{"formula": "rhombohedral GaTiCl6", "sg": "R-3, No. 148", "xc": "SevenNet-0 (machine-learned potential)", "conventional cell volume (hexagonal axes) [Å³]": 571.6, "number of atoms in the cell": 24}
{"formula": "Cd3PbTe4", "sg": "Amm2", "xc": "PET-OMat-S (machine-learned potential)", "unit-cell volume [Å³]": 630.8, "number of atoms in the cell": 16, "volume per atom [Å³]": 39.42}